Calculated properties

Within HSE, BeGa2Te4 (I-4) is found to have a volume per atom of 28.7 Å³ per atom. PaTlRbCl₆ (No. 163) was studied in r²SCAN+rVV10, where its magnitude of the Pa spin magnetic moment with spin-orbit coupling equals 0.85 μB and its total m_s (with SOC) equals 0.93 μB per formula unit. Within r²SCAN, Ba2MgPt4Ge3 (P-4m2) is found to have a bare Drude plasma energy of 4.17 eV, a lowest principal unscreened plasma frequency of 3.58 eV, a lowest volume plasmon energy E_p of 12.47 eV, a Q_LSP (−ε′/ε″) at 633 nm of 0.36, a total solar absorptance of an opaque surface of 42 % and a luminous transmittance T_lum for a 10 nm thin film of 37 %. Within r²SCAN, Sn₂W₃V₃ (No. 155) is found to have a bare Drude plasma energy of 3.02 eV, a lowest volume plasmon energy E_p of 20.72 eV, a total solar absorptance of an opaque surface of 40 %, a luminous transmittance T_lum for a 10 nm thin film of 15 %, a spectral width of the hyperbolic regime of 0.00 eV and an interband ε_2 averaged over 800–2500 nm of 40. Within GGA-PBEsol, Fe5NiGa2 (I4/mmm) (-3% biaxial strain in the (100) plane, other dimensions held) is found to have a lowest Γ-point phonon frequency excluding acoustic modes (imaginary reported as negative) of 123.8 cm⁻¹. Within r²SCAN+rVV10, BaN (No. 12) is found to have an energy separation to the next valence band of the same spin of 0.04 eV. Within r²SCAN with HSE06 band edges, Sn replacing Bi (SnBi) in Bi₂Si₃O₉ (No. 176) is found to have a 0–0 transition energy for electron capture starting from charge state 0 of 2.73 eV, a reorganization energy for electron capture by the q = 0 defect of 1.16 eV, a mean phonon energy ħω for electron capture at q = 0 of 66 meV, a lower bound on the electron–phonon coupling strength (Huang–Rhys S) for electron capture at defect charge 0 of 17.6, a classical electron capture barrier ΔE_b (initial charge 0) of 0.54 eV and an E_em (radiative e⁻ capture, initial charge 0) of 1.58 eV. NiMnZrSi₂ (No. 119) was studied in r²SCAN + SOC, where its Ni orbital moment for magnetization along the b axis equals 0.004 μB. Within HISS, CdAl4P4Te (R3m) (-2% uniaxial strain along [11-20]) is found to have a volume per atom of 22.3 Å³ per atom. amorphous Ta–La–O (22.6 at.% Ta, 8.4 at.% La and 69 at.% O) was studied in r²SCAN+rVV10 (remark: a learned potential made the glass), where its clamped-ion relative permittivity equals 4.12 and its ε_static equals 19.1. Within r²SCAN, CoMoTi₆ (No. 139) is found to have a computed energy gap of 0.00 eV. Within r²SCAN+rVV10, In₂BaTe₄ (No. 97) is found to have an ab-plane effective electron mass of 0.27 m_e and an effective electron mass in the c direction of 0.24 m_e.